Computed values

CuAg₄S₂ in R3̄m by r2SCAN -> absorptive part of the interband relative permittivity at 0.5 eV 1.2, absorptive part of the interband relative permittivity at 0.75 eV 2.2, absorptive part of the interband relative permittivity at 1 eV 4.8, absorptive part of the interband relative permittivity at 1.25 eV 6.2, absorptive part of the interband relative permittivity at 1.5 eV 6.2, absorptive part of the interband relative permittivity at 2 eV 7.3
Ag₂AlGeSe₄ in I4̄ by r2SCAN+rVV10 -> average Bader volume of Ag 23.4 Å^3, average Bader volume of Al 6.5 Å^3, average Bader volume of Ge 19.7 Å^3, average Bader volume of Se 32.6 Å^3
RbIrAsO₆ in P312 by r2SCAN -> net magnetic moment μ 0.32 μ_B/atom
SrCaB₁₂O₈N₈ in Pc by HSE06 -> calculated Eg^dir 5.92 eV, volumetric mass density 2.64 g/cm3, ΔE vs. competing phases 20 meV/atom